First-principles data

| Crystal | Space group | Theory | Result |
|---|---|---|---|
| IrPdAs | P4/nmm | DFT-r2SCAN | volume of the conventional unit cell 95.70 Å³; number of atoms in the cell 6 |
| LuOF | R-3m | DFT (LDA) | cell volume (hexagonal axes) 212.6 Å³; number of atoms in the cell 18; volume per atom 11.81 Å³ |
| C21H14F2O2 | P-1 | r²SCAN+rVV10 | volume of the conventional unit cell (Z = 2) 759.7 Å³ |
| LiPt2B2 | I4/mmm | DFT-r2SCAN | volume of the unit cell (Z = 2) 117.2 Å³ |
| Ba3PdPt | C2/m | DFT-r2SCAN | unit cell volume 775.8 Å³; number of formula units Z 4; volume per atom 38.79 Å³ |
| Ta2GeC | P63/mmc | DFT-r2SCAN | cell volume V (Z = 2) 113.1 Å³; volume per atom 14.14 Å³ |
| ZnSc2GeO6 | P-3m1 | MACE-MPA-0+D3(BJ) (machine-learned potential) | unit cell volume (Z = 1) 124.8 Å³ |
| CS2 | Pbcn | r²SCAN+D3(BJ) | unit cell volume (12 atoms) 316.2 Å³ |
| Ag3CuIn2 | Pm | DFT (LDA) | cell volume V 102.1 Å³; number of formula units Z 1 |
| Tl3Ni2CoF9 | P-3m1 | r²SCAN+U | cell volume V (Z = 1) 207.3 Å³ |
| Sn2GaO | R3m | vdW-DF3-opt1 | unit-cell volume (hexagonal axes, 12 atoms) 242.4 Å³; volume per atom 20.20 Å³ |
| Nb3O5 | P1 | DFT-r2SCAN | unit cell volume 191.8 Å³; number of formula units Z 2; volume per atom 11.99 Å³ |
| ordered Hf0.5Zr0.5SnO4 | I-4 | SevenNet-0 (machine-learned potential) | cell volume V 282.8 Å³; number of atoms in the cell 24 |
| CaLaIrZn | Amm2 | DFT-HSE06 | unit cell volume 199.5 Å³; number of formula units Z 2 |
| Ta2N | P-3m1 | DFT-PBEsol | unit cell volume (3 atoms) 39.57 Å³ |
| SrCa5Se6 | C2/m | DFT-r2SCAN | unit-cell volume (24 atoms) 646.2 Å³; volume per atom 26.92 Å³ |